compound & symmetry & functional & result \\
\hline
MnZn & Pm-3m & DFT-PBEsol & volume of the conventional unit cell 25.45 Å³; number of atoms in the cell 2 \\
La2Co4GeSb3 & P-4m2 & SevenNet-0 (machine-learned potential) & volume of the conventional unit cell (Z = 1) 193.0 Å³ \\
Co5Ge2Si3 & C2/m & PET-OMat-S (machine-learned potential) & volume of the conventional unit cell 231.1 Å³; number of atoms in the cell 20 \\
NbCuGa & Amm2 & DFT-r2SCAN & volume of the conventional unit cell (24 atoms) 344.6 Å³; volume per atom 14.36 Å³ \\
Ni3MoO4(TeO3)2 & P2_12_12_1 & r²SCAN+U & volume of the conventional unit cell (Z = 4) 892.8 Å³; volume per atom 13.95 Å³ \\
AlInN2 & P2/m & DFT-r2SCAN & volume of the conventional unit cell 126.4 Å³; number of formula units Z 3 \\
TiSiO4 & Cmmm & DFT-PBEsol & volume of the conventional unit cell (12 atoms) 109.4 Å³ \\
AlAsO4 & Cmmm & DFT-PBEsol & volume of the conventional unit cell 108.5 Å³; number of atoms in the cell 12 \\